Calculated properties

Within r²SCAN, rhombohedral KLuO2 (space group No. 166) (T = 300 K) is found to have a cubic anharmonicity of the forces at classical thermal amplitudes as a percentage of the harmonic term of 18, a percentage of the inverse lifetime of heat-carrying phonons due to four-phonon collisions of 8 and a percent of lattice heat conduction due to interband phonon tunneling of 1.
Within r²SCAN, AgRhSnS4 (space group Imma) (at 600 K) is found to have a cubic anharmonicity of the forces at classical thermal amplitudes as a percentage of the harmonic term of 23, a percentage of the inverse lifetime of heat-carrying phonons due to four-phonon collisions of 13 and a percent of lattice heat conduction due to interband phonon tunneling of 9.
orthorhombic La2ThS5 (space group No. 62) (T = 600 K) was studied in r²SCAN, where its cubic anharmonicity of the forces at classical thermal amplitudes as a percentage of the harmonic term equals 22, its percentage of the inverse lifetime of heat-carrying phonons due to four-phonon collisions equals 7 and its percent of lattice heat conduction due to interband phonon tunneling equals 23.
Within r²SCAN, cryolite (Na3AlF6) (T = 300 K) is found to have a cubic anharmonicity of the forces at classical thermal amplitudes as a percentage of the harmonic term of 19, a percentage of the inverse lifetime of heat-carrying phonons due to four-phonon collisions of 24 and a percent of lattice heat conduction due to interband phonon tunneling of 38.
Within r²SCAN, monoclinic CuMg2V2O8 (space group No. 14) (T = 300 K) is found to have a cubic anharmonicity of the forces at classical thermal amplitudes as a percentage of the harmonic term of 15, a percentage of the inverse lifetime of heat-carrying phonons due to four-phonon collisions of 7 and a percent of lattice heat conduction due to interband phonon tunneling of 8.
tetragonal Au2Se (space group No. 129) (T = 300 K) was studied in r²SCAN+rVV10, where its cubic anharmonicity of the forces at classical thermal amplitudes as a percentage of the harmonic term equals 25, its percentage of the inverse lifetime of heat-carrying phonons due to four-phonon collisions equals 19 and its percent of lattice heat conduction due to interband phonon tunneling equals 6.
tetragonal HgAu2F8 (space group No. 124) (T = 300 K) was studied in r²SCAN, where its cubic anharmonicity of the forces at classical thermal amplitudes as a percentage of the harmonic term equals 18, its percentage of the inverse lifetime of heat-carrying phonons due to four-phonon collisions equals 20 and its percent of lattice heat conduction due to interband phonon tunneling equals 26.
cubic Ho3Au3Sb4 (space group No. 220) (T = 600 K) was studied in r²SCAN, where its cubic anharmonicity of the forces at classical thermal amplitudes as a percentage of the harmonic term equals 28, its percentage of the inverse lifetime of heat-carrying phonons due to four-phonon collisions equals 9 and its percent of lattice heat conduction due to interband phonon tunneling equals 19.
monoclinic Ba2SrUO6 (space group No. 14) (T = 300 K) was studied in r²SCAN, where its cubic anharmonicity of the forces at classical thermal amplitudes as a percentage of the harmonic term equals 15, its percentage of the inverse lifetime of heat-carrying phonons due to four-phonon collisions equals 17 and its percent of lattice heat conduction due to interband phonon tunneling equals 19.
Within r²SCAN, melilite-type Sr2ZnGe2OS6 (T = 300 K) is found to have a cubic anharmonicity of the forces at classical thermal amplitudes as a percentage of the harmonic term of 18, a percentage of the inverse lifetime of heat-carrying phonons due to four-phonon collisions of 10 and a percent of lattice heat conduction due to interband phonon tunneling of 10.
Within r²SCAN+U, Co2GeO3 (space group P-1) (at 600 K) is found to have a cubic anharmonicity of the forces at classical thermal amplitudes as a percentage of the harmonic term of 27, a percentage of the inverse lifetime of heat-carrying phonons due to four-phonon collisions of 12 and a percent of lattice heat conduction due to interband phonon tunneling of 20.
Ba4In6O13 (space group Iba2) (at 300 K) was studied in r²SCAN, where its cubic anharmonicity of the forces at classical thermal amplitudes as a percentage of the harmonic term equals 18, its percentage of the inverse lifetime of heat-carrying phonons due to four-phonon collisions equals 12 and its percent of lattice heat conduction due to interband phonon tunneling equals 39.
Within r²SCAN+U, olivine MgCoSiO4 (T = 600 K) is found to have a cubic anharmonicity of the forces at classical thermal amplitudes as a percentage of the harmonic term of 20, a percentage of the inverse lifetime of heat-carrying phonons due to four-phonon collisions of 11 and a percent of lattice heat conduction due to interband phonon tunneling of 20.
orthorhombic BaVN2 (space group No. 64) (T = 300 K) was studied in r²SCAN, where its cubic anharmonicity of the forces at classical thermal amplitudes as a percentage of the harmonic term equals 15, its percentage of the inverse lifetime of heat-carrying phonons due to four-phonon collisions equals 8 and its percent of lattice heat conduction due to interband phonon tunneling equals 7.
Within r²SCAN+U, monoclinic Y2NiPdO6 (space group No. 14) (T = 300 K) is found to have a cubic anharmonicity of the forces at classical thermal amplitudes as a percentage of the harmonic term of 15, a percentage of the inverse lifetime of heat-carrying phonons due to four-phonon collisions of 10 and a percent of lattice heat conduction due to interband phonon tunneling of 8.
orthorhombic Sr2CaSe3 (space group No. 71) (T = 600 K) was studied in r²SCAN+rVV10, where its cubic anharmonicity of the forces at classical thermal amplitudes as a percentage of the harmonic term equals 26, its percentage of the inverse lifetime of heat-carrying phonons due to four-phonon collisions equals 19 and its percent of lattice heat conduction due to interband phonon tunneling equals 5.